Computed values

Within SevenNet-l3i5 (machine-learned potential), PtAuIn$_2$Ge$_2$ (R-3m) is found to have a unit cell volume (hexagonal axes, 18 atoms) of 399.8 Å³ and a volume per atom of 22.21 Å³. In(OH)3 (Cc) was studied in r2SCAN+rVV10, where its volume of the conventional unit cell equals 239.4 Å³ and its number of formula units Z equals 4. orthorhombic BaCeO$_3$ (Pnma) was studied in GGA-PBEsol, where its volume of the conventional unit cell (Z = 4) equals 334.9 Å³. RbIn$_4$Br$_5$ (R-3m) was studied in r2SCAN+rVV10, where its volume of the conventional unit cell (hexagonal axes, 30 atoms) equals 1086 Å³. Within r²SCAN, rutile (TiO$_2$) is found to have a unit cell volume (Z = 2) of 62.40 Å³ and a volume per atom of 10.40 Å³. Within r2SCAN+rVV10, Cu3I2Cl (Cc) is found to have a volume of the conventional unit cell (24 atoms) of 574.3 Å³ and a volume per atom of 23.93 Å³. Within r²SCAN, TiZnAl (Immm) is found to have a conventional cell volume of 183.7 Å³, a number of formula units Z of 4 and a volume per atom of 15.31 Å³. orthorhombic AgCNS (Pnnm) was studied in LDA, where its unit-cell volume equals 289.2 Å³ and its number of atoms in the cell equals 16. chalcopyrite CuInTe$_2$ was studied in SOGGA, where its unit-cell volume equals 467.5 Å³ and its number of formula units Z equals 4. TiIrGa (P6$_3$/mmc) was studied in MACE-MPA-0 (machine-learned potential), where its unit cell volume equals 89.85 Å³, its number of formula units Z equals 2 and its volume per atom equals 14.97 Å³. Cu$_3$AsS$_2$Se$_2$ (C2) was studied in HSE03, where its cell volume (Z = 2) equals 320.5 Å³. Within r²SCAN, Ba$_3$TiO$_5$ (P6$_3$mc) is found to have a unit-cell volume (Z = 2) of 355.7 Å³.